Task: estimate the r2SCAN result for InGaTe2 (I4/mcm) (-1.5% uniaxial strain along [100], other dimensions held) (remark: doubtful: differences from other cells or methods may come from unequal k-meshes, smearings or other settings).
Answer: lowest optical phonon at the zone centre (negative if imaginary) -35.98 cm⁻¹

Q: What does HSE06+D3(BJ) give for C2Br4S2 (P21/c)?
A: The lowest optical phonon at the zone centre (negative if imaginary) is 14.52 cm⁻¹.

Task: estimate the HSE06 result for L12 NbRu3.
Answer: lowest optical phonon at the zone centre (negative if imaginary) 131.4 cm⁻¹

Task: estimate the HSE06 result for BaSrCdP2 (Cmc2_1) (constrained to the BaSrZnP2 lattice).
Answer: lowest optical phonon at the zone centre (negative if imaginary) 72.01 cm⁻¹

Q: What does PBEsol give for Mo2SiGe (P2/m)?
A: The lowest optical phonon at the zone centre (negative if imaginary) is -134.2 cm⁻¹.

Task: estimate the r2SCAN result for ZrGe2O6 (P-31m) (+6.75% shear strain between [11-20] and [0001]).
Answer: lowest optical phonon at the zone centre (negative if imaginary) 149.4 cm⁻¹, mean electronic relative permittivity 4.283 and long-wavelength refractive index (mean over directions) 2.070

Q: What does PET-OMAD-S (machine-learned potential) give for SrScSb (P4/nmm)?
A: The lowest optical phonon at the zone centre (negative if imaginary) is 77.64 cm⁻¹.

Q: What does PBEsol give for silver phosphate (Ag3PO4) (P-3m1) (uniaxial [11-20] strain of +0.5%)?
A: The lowest optical phonon at the zone centre (negative if imaginary) is 35.86 cm⁻¹.

Task: estimate the r2SCAN result for Mg3Cu2In (P4/mmm) (constrained to the Mg3Au2In lattice).
Answer: lowest optical phonon at the zone centre (negative if imaginary) 63.74 cm⁻¹

Task: estimate the PBEsol result for MgCdZn2S4 (I-42m) (uniaxial [110] strain of +0.75%).
Answer: lowest optical phonon at the zone centre (negative if imaginary) 73.94 cm⁻¹, mean electronic relative permittivity 5.587 and long-wavelength refractive index (mean over directions) 2.364

Q: What does PBEsol give for cubic Laves phase LaRh2?
A: The lowest optical phonon at the zone centre (negative if imaginary) is 61.94 cm⁻¹.

Task: estimate the rVV10 result for titanium nitride bromide (TiNBr) (R-3m) (constrained to the ZrNBr lattice).
Answer: lowest optical phonon at the zone centre (negative if imaginary) 75.05 cm⁻¹

Task: estimate the r2SCAN result for RhPd3Zn4 (P4/mmm).
Answer: lowest optical phonon at the zone centre (negative if imaginary) 83.84 cm⁻¹

Task: estimate the r2SCAN result for GaB2P3 (P3m1) (pressurized to 4 GPa).
Answer: lowest optical phonon at the zone centre (negative if imaginary) 112.4 cm⁻¹

Task: estimate the PET-OMat-S (machine-learned potential) result for WPdPt (Cmcm).
Answer: lowest optical phonon at the zone centre (negative if imaginary) 71.81 cm⁻¹

Q: What does r2SCAN give for wurtzite BeSe (P63mc) (+3% shear strain between [1-100] and [11-20])?
A: The lowest optical phonon at the zone centre (negative if imaginary) is 100.2 cm⁻¹, the mean lattice thermal conductivity at 300 K is 80.75 W/(m K), the lattice thermal conductivity across the c axis at 300 K is 81.18 W/(m K), the lattice thermal conductivity along the c axis at 300 K is 79.91 W/(m K) and the mean lattice thermal conductivity at 300 K with a single isotope of each element is 182.1 W/(m K).

Q: What does PBEsol give for Pb3CdSnS5 (R3m) (uniaxial [0001] strain of +1%)?
A: The lowest optical phonon at the zone centre (negative if imaginary) is 35.41 cm⁻¹.

Task: estimate the rigid-ion Morse (force field) result for Ni4SnSiO8 (F-43m) (pressurized to 4 GPa).
Answer: lowest optical phonon at the zone centre (negative if imaginary) 139.5 cm⁻¹

Task: estimate the LDA result for WMoIrCo (Pmmm) (biaxially strained by +2.4% in the (001) plane).
Answer: lowest optical phonon at the zone centre (negative if imaginary) 117.5 cm⁻¹

Q: What does PBEsol+U give for YCuS2 (R-3m)?
A: The lowest optical phonon at the zone centre (negative if imaginary) is 65.93 cm⁻¹, the mean electronic relative permittivity is 5.486, the long-wavelength refractive index (mean over directions) is 2.342 and the birefringence (extraordinary less ordinary index) is 0.122.

Task: estimate the MACE-MPA-0 (machine-learned potential) result for TiGe (P213).
Answer: lowest optical phonon at the zone centre (negative if imaginary) 65.88 cm⁻¹

Task: estimate the EAM (force field) result for TaMo5 (P2/m) (+1% uniaxial strain along [100]).
Answer: lowest optical phonon at the zone centre (negative if imaginary) 140.4 cm⁻¹

Task: estimate the MACE-MPA-0 (machine-learned potential) result for LuWO4 (P2/c).
Answer: lowest optical phonon at the zone centre (negative if imaginary) 65.70 cm⁻¹

Q: What does PBEsol give for Sc2Ni2Ge (Immm)?
A: The lowest optical phonon at the zone centre (negative if imaginary) is 113.9 cm⁻¹.